Computed values

rhombohedral Cs₃Y₂(NH₂)₉ (space group R-3c, No. 167) by r²SCAN → distance to the next valence band 0.01 eV
cubic struvite analogue CsMgAsO₄·6H₂O by r²SCAN → distance to the next valence band 0.00 eV
monoclinic Ca₅N₂Se₂ (space group C2/m, No. 12) by r²SCAN → distance to the next valence band 0.11 eV
monoclinic C₁₆H₆F₄N₄ (space group P2₁/c, No. 14) by r2SCAN+rVV10 → distance to the next valence band 0.00 eV